Q: What does r2SCAN meta-GGA give for Sc4Co3Cu in P4/mmm?
A: The ω_p is 4.25 eV, the √⟨v_F²⟩ is 4.93 ×10⁵ m/s, the resistivity–mean free path product (ρλ) is 14.9 ×10⁻¹⁶ Ω m², the minimum plasma energy ħω_p is 3.94 eV, the ħω_p (max) is 4.40 eV and the ρ × λ (best axis) is 13.5 ×10⁻¹⁶ Ω m².

Task: estimate the r2SCAN meta-GGA result for LuNi4As2 in P42/mnm.
Answer: ω_p 2.95 eV, √⟨v_F²⟩ 2.75 ×10⁵ m/s, resistivity–mean free path product (ρλ) 17.4 ×10⁻¹⁶ Ω m², minimum plasma energy ħω_p 2.47 eV, ħω_p (max) 3.72 eV and ρ × λ (best axis) 11.2 ×10⁻¹⁶ Ω m²

Task: estimate the r2SCAN meta-GGA result for Cr4Mn3 in I4/mmm.
Answer: ω_p 3.40 eV, √⟨v_F²⟩ 3.85 ×10⁵ m/s, resistivity–mean free path product (ρλ) 17.6 ×10⁻¹⁶ Ω m², minimum plasma energy ħω_p 3.22 eV, ħω_p (max) 3.48 eV and ρ × λ (best axis) 17.2 ×10⁻¹⁶ Ω m²

Q: What does r2SCAN meta-GGA give for TiVCAs in P63mc?
A: The ω_p is 2.42 eV, the √⟨v_F²⟩ is 3.73 ×10⁵ m/s, the resistivity–mean free path product (ρλ) is 33.9 ×10⁻¹⁶ Ω m², the minimum plasma energy ħω_p is 2.32 eV, the ħω_p (max) is 2.61 eV and the ρ × λ (best axis) is 33.9 ×10⁻¹⁶ Ω m².